{"compound": "Fr₄TcO₅", "space_group": "I4", "method": "r²SCAN", "energy above the ground-state hull [meV atom⁻¹]": 0.0, "mass per unit volume [g cm⁻³]": 7.13, "energy of formation including the spin-orbit interaction [eV per atom]": -1.605}
{"compound": "Yb2RhIrO6", "space_group": "C2/m", "method": "r²SCAN", "magnetization M [μB per atom]": 0.20}
{"compound": "BaZn₃V₂O₈(OH)₂", "space_group": "R3̄m", "system": "v_V center", "method": "HSE", "remark": "By its imaginary polar vibration the perfect crystal would distort at 0 K, and these numbers are for the undistorted form", "(2+/1+) CTL above the VBM [eV]": 1.60, "(2+/1+) CTL below the CBM [eV]": 3.05}
{"compound": "Rh3Zn2Sn", "space_group": "P4/mmm", "method": "r²SCAN", "atomic volume [A^3/atom]": 14.4}
{"compound": "MgAl₂Te₂Se₂", "space_group": "P1", "system": "600 K", "method": "r2SCAN+rVV10", "lattice contribution to the thermal conductivity [W m-1 K-1]": 3.0, "lattice thermal conductivity without isotope scattering [W m-1 K-1]": 3.0, "lattice thermal conductivity of a polycrystal with 100 nm grains [W m-1 K-1]": 2.0, "phonon thermal diffusivity [mm²/s]": 2.1, "volumetric specific heat at constant volume [MJ/(m³ K)]": 1.41, "anharmonic linewidth/frequency (heat-capacity-weighted, %)": 2.2}
{"compound": "Fe₆CoAl", "space_group": "P4/mmm", "method": "r²SCAN", "resistivity × MFP, worst axis [×10⁻¹⁶ Ω m²]": 12.4, "degree of transport spin polarisation [%]": 84}
{"compound": "ScVRu₂", "space_group": "P4/mmm", "method": "r²SCAN", "density of states at the Fermi level [per eV per atom]": 0.42}
{"compound": "Cs₂LiPO₄", "space_group": "Cmc2₁", "method": "r²SCAN", "electron occupation of the 5p subshell per cesium atom": 5.9, "band center ε_5p − E_VBM of occupied Cs states [eV]": -6.81, "electron occupation of the 3p subshell per phosphorus atom": 1.1, "band center ε_3p − E_VBM of occupied P states [eV]": -4.34, "electron occupation of the 2p subshell per oxygen atom": 5.2, "band center ε_2p − E_VBM of occupied O states [eV]": -2.06}
{"compound": "monolayer MoSe₂/Al(111) interface", "method": "r2SCAN+rVV10 with HSE06 band edges", "remark": "this method failed a lab check: a barrier's change between two contacts, against spectra", "φBn [eV]": 0.492, "φBp [eV]": 1.313}
{"compound": "Ge₂AlTaO₆", "space_group": "R3̄m", "method": "GGA-PBEsol", "lowest zone-center optical phonon frequency (negative if imaginary) [cm-1]": -93.06, "mean clamped-ion dielectric constant": 5.787, "polarization-averaged long-wavelength refractive index": 2.406, "birefringence n∥ − n⊥ relative to the optic axis": -0.484}
{"compound": "CsLi6IrO6", "space_group": "R-3m", "method": "r2SCAN shifted to the HSE06 gap", "real part of the refractive index at 589 nm with the electric field perpendicular to c": 1.95, "index of refraction for c-polarized light (589 nm)": 1.98}
{"compound": "Mg3NiAg2In3", "space_group": "P-62m", "method": "r²SCAN", "lightness (L*)": 87, "CIE 1976 a* coordinate": -2, "colour coordinate b*": -3, "CIE 1976 a,b chroma": 4}
{"compound": "Cr4VWS12", "space_group": "Amm2", "method": "r²SCAN", "formation enthalpy [eV per atom]": -0.78}
{"compound": "Y₃Rh₇Zn₂", "space_group": "R3̄m", "method": "r²SCAN", "formation enthalpy [eV per atom]": -0.68}
{"compound": "Mn3N2", "space_group": "I4/mmm", "method": "DFT-LDA", "remark": "not the ground state", "magnetization M [μB per atom]": 1.20}
{"compound": "MgZn₂O₃(010)", "space_group": "Cc", "system": "outermost layer MgZnO₂, subsurface Zn₂O₂, from the bulk band edges", "method": "HSE", "surface IP [eV]": 6.63}